With rVV10, we obtain for SnCdSeTe (P63mc) a cell volume (Z = 2) of 276.2 Å³.
With r2SCAN, we obtain for hexagonal Tb₂O₃ a cell volume of 69.88 Å³, a number of atoms in the cell of 5 and a volume per atom of 13.97 Å³.
With r2SCAN, we obtain for BaLaPt₂ intermetallic (P4/mmm, tetragonal) a volume of the conventional unit cell (Z = 1) of 105.2 Å³.
With PBEsol, we obtain for La₄NiPt₃Bi₄ intermetallic (P4̄3m, cubic) a unit cell volume of 316.2 Å³, a number of atoms in the cell of 12 and a volume per atom of 26.35 Å³.
With r2SCAN, we obtain for Co₂Pt₃Zn intermetallic (P4/mmm, tetragonal) a cell volume (Z = 1) of 81.90 Å³.
Calculations on Mg₅Cu₃Sb₅ (magnesium copper antimonide) (Imm2, orthorhombic) with r2SCAN yield a volume of the unit cell of 565.5 Å³ and a number of formula units Z of 2.
Calculations on ScZr₂Ir₄Zn intermetallic (R3̄m, rhombohedral) with r2SCAN yield a unit cell volume (hexagonal axes, 24 atoms) of 397.0 Å³.
With r2SCAN, we obtain for YFe4Si2 (P42/mnm) (remark: doubtful: it relaxed to a cell whose proportions differ from the given one's by over 8%) a volume of the unit cell of 201.1 Å³ and a number of formula units Z of 2.
With PBE, we obtain for MgCd3Zn2O6 (P3m1) a unit-cell volume of 350.7 Å³ and a number of atoms in the cell of 24.
With PBEsol, we obtain for YMgAl intermetallic (R3̄m, rhombohedral) a volume of the conventional unit cell (hexagonal axes, 54 atoms) of 1200 Å³.
With LDA, we obtain for FeCoNi₂B₄ (iron cobalt nickel boride) (Pm, monoclinic) a unit cell volume (Z = 1) of 59.95 Å³.
Calculations on RhGe2 (Fm-3m) with WC yield a unit cell volume of 204.1 Å³ and a number of atoms in the cell of 12.
With PET-OMat-S (machine-learned potential), we obtain for TiTaCo₂Al₄ intermetallic (Pmm2, orthorhombic) a cell volume (Z = 1) of 114.7 Å³ and a volume per atom of 14.34 Å³.
Calculations on AgSeF₆ (P312, trigonal) with r2SCAN yield a unit cell volume (Z = 1) of 118.3 Å³.
With revPBE, we obtain for LiAlNi₄Se₈ (lithium aluminum nickel selenide) (F4̄3m, cubic) a conventional cell volume (Z = 4) of 1117 Å³.
Calculations on Sc₂Rh₂Zn intermetallic (C2/c, monoclinic) with r2SCAN yield a unit cell volume of 346.4 Å³, a number of formula units Z of 4 and a volume per atom of 17.32 Å³.
Calculations on GaIn₃As₃Sb (Pmm2, orthorhombic) with PBEsol yield a unit cell volume of 225.3 Å³ and a number of formula units Z of 1.
With PET-OMat-S (machine-learned potential), we obtain for BaSrTiTe2Se2 (P21) a volume of the unit cell (14 atoms) of 493.3 Å³.
With PBEsol, we obtain for cubic Laves phase Mo₂Zr a volume of the unit cell (24 atoms) of 427.9 Å³.
With PBE, we obtain for TiVC₂ (titanium vanadium carbide) (Fd3̄m, cubic) a conventional cell volume of 613.0 Å³ and a number of atoms in the cell of 64.
Calculations on MAX-phase GaV₂C with optB86b-vdW yield a conventional cell volume of 94.54 Å³ and a number of atoms in the cell of 8.
With BEEF-vdW, we obtain for Ti3MoWAl (I4/mmm) a unit cell volume of 388.3 Å³, a number of atoms in the cell of 24 and a volume per atom of 16.18 Å³.
Calculations on Pb₂SeTe (Imma, orthorhombic) with MACE-MPA-0 (machine-learned potential) yield a volume of the conventional unit cell (32 atoms) of 1053 Å³ and a volume per atom of 32.90 Å³.
With r2SCAN, we obtain for ScIn₃GaN₅ (scandium indium gallium nitride) (Imm2, orthorhombic) a unit cell volume (20 atoms) of 289.2 Å³.